orthorhombic Al1 Cu1 Se1 Te1 (I212121), at 600 kelvin; r2SCAN meta-GGA; 50% quantile of the κL-weighted phonon frequency distribution 30 1/cm; 90% quantile of the κL-weighted phonon frequency distribution 65 1/cm
orthorhombic Ag1 Hf1 S4 Y1 (Imma), at 600 kelvin; r2SCAN meta-GGA; 50% quantile of the κL-weighted phonon frequency distribution 29 1/cm; 90% quantile of the κL-weighted phonon frequency distribution 118 1/cm
rhombohedral H6 Li1 Mn3 O24 Se8 (R-3), at 300 kelvin; r²SCAN+U; 50% quantile of the κL-weighted phonon frequency distribution 35 1/cm
monoclinic Ag3 F8 (P21/c), at 300 kelvin; r2SCAN meta-GGA; 50% quantile of the κL-weighted phonon frequency distribution 42 1/cm; 90% quantile of the κL-weighted phonon frequency distribution 164 1/cm
MgVO3 (Cmcm), at 300 K; r²SCAN+U; 50% quantile of the κL-weighted phonon frequency distribution 71 1/cm; 90% quantile of the κL-weighted phonon frequency distribution 341 1/cm
monoclinic Ca1 Ge2 O6 Zn1 (C2/c), at 300 kelvin; r2SCAN meta-GGA; 50% quantile of the κL-weighted phonon frequency distribution 57 1/cm; 90% quantile of the κL-weighted phonon frequency distribution 172 1/cm
orthorhombic Cs1 S4 Si1 Tb1 (P212121), at 300 kelvin; r²SCAN+rVV10; 50% quantile of the κL-weighted phonon frequency distribution 36 1/cm; 90% quantile of the κL-weighted phonon frequency distribution 117 1/cm
rhombohedral cobalt(II) oxide (R-3m), at 300 kelvin; r²SCAN+U; 50% quantile of the κL-weighted phonon frequency distribution 113 1/cm; 90% quantile of the κL-weighted phonon frequency distribution 265 1/cm
CdZnSeS (P3m1), at 300 K; r2SCAN meta-GGA; 50% quantile of the κL-weighted phonon frequency distribution 28 1/cm; 90% quantile of the κL-weighted phonon frequency distribution 83 1/cm
CdI2-type hafnium ditelluride, at 300 kelvin; r²SCAN+rVV10; 50% quantile of the κL-weighted phonon frequency distribution 37 1/cm; 90% quantile of the κL-weighted phonon frequency distribution 103 1/cm
tetragonal Be1 Cd1 Se2 (I-42d), at 600 kelvin; r2SCAN meta-GGA; 50% quantile of the κL-weighted phonon frequency distribution 33 1/cm; 90% quantile of the κL-weighted phonon frequency distribution 123 1/cm
orthorhombic aluminum tantalate (Pbcn), at 300 kelvin; r2SCAN meta-GGA; 50% quantile of the κL-weighted phonon frequency distribution 90 1/cm; 90% quantile of the κL-weighted phonon frequency distribution 291 1/cm
Zr3Pd4Bi2Sb2 (I-42m), at 600 K; r2SCAN meta-GGA; 50% quantile of the κL-weighted phonon frequency distribution 36 1/cm; 90% quantile of the κL-weighted phonon frequency distribution 80 1/cm
monoclinic Al3 Ga1 N4 (Cm), at 300 kelvin; r2SCAN meta-GGA; 50% quantile of the κL-weighted phonon frequency distribution 107 1/cm; 90% quantile of the κL-weighted phonon frequency distribution 307 1/cm
vanadium aluminum carbide MAX phase (P63/mmc), at 300 kelvin; r2SCAN meta-GGA; 50% quantile of the κL-weighted phonon frequency distribution 212 1/cm; 90% quantile of the κL-weighted phonon frequency distribution 285 1/cm
orthorhombic Mg1 O6 Pd1 Pt2 (Cmmm), at 300 kelvin; r2SCAN meta-GGA; 50% quantile of the κL-weighted phonon frequency distribution 76 1/cm; 90% quantile of the κL-weighted phonon frequency distribution 184 1/cm